Computed values

Rb2Al2Sb2O7 (P-3m1), at 600 K by r2SCAN => lattice thermal conductivity within one 100 nm grain (a) 1.7 W/(m K), lattice thermal conductivity within one 100 nm grain (b) 1.7 W/(m K), lattice thermal conductivity within one 100 nm grain (c) 0.82 W/(m K)
francium chloride (Fm-3m) by r2SCAN+rVV10 => distance to the next valence band 0.00 eV
Y6HfS8 (Fm-3m) by r2SCAN => interband ε2 (0.5 eV) 49, interband ε2 (0.75 eV) 24, interband ε2 (1 eV) 11, interband ε2 (1.25 eV) 4.6, interband ε2 (1.5 eV) 2.2, interband ε2 (2 eV) 2.0
Ti4Si3Pd (P4/mmm) by PBEsol (remark: without LO-TO splitting) => top optical phonon 350 cm⁻¹
a-Y2Hf2O7 by r2SCAN+rVV10 (remark: a learned potential made the glass; this method failed its lab check; its conductivities tend to be low) => Allen-Feldman thermal conductivity (600 K) 0.953 W/(m K)
lutetium hafnate (C2/m), at T = 300 K by r2SCAN => median free path (heat carriers) 33 nm, median speed (heat carriers) 2.5 km/s, median lifetime (heat carriers) 12 ps
CsAgSrBr4 (P21/m) by HSE06 => computed band gap 4.17 eV
LiAg2VS3Se (Cm) by HSE06 => energy of formation -0.73 eV per atom